First-principles data

Compound & Space group & Theory & Vibrational entropy (50 K) [J/(mol K)] & Vibrational entropy (100 K) [J/(mol K)] & Vibrational entropy (200 K) [J/(mol K)] & Vibrational entropy (298 K) [J/(mol K)] & Vibrational entropy (600 K) [J/(mol K)] & Vibrational entropy (1000 K) [J/(mol K)] & experiment \\
\hline
PtGaCrO6 & P4_2nm & r²SCAN & 4.5 & 25.2 & 82.8 & 138.6 & 269.1 & 377.1 & - \\
Y2GaSbO7 & Imma & r²SCAN & 11 & 46 & 132 & 207 & 372 & 505 & - \\
niobium(V) oxide (Nb2O5) & P2_1/m & r2SCAN+rVV10 & 8.4 & 30.8 & 84.7 & 130.9 & 233.1 & 317.1 & Nb2O5 (high-temperature form, P2/m): standard entropy 137.2 J/(mol K) \\
perovskite yttrium scandate (YScO3) & - & r²SCAN & 5.0 & 21.0 & 60.5 & 95.5 & 172.0 & 233.0 & - \\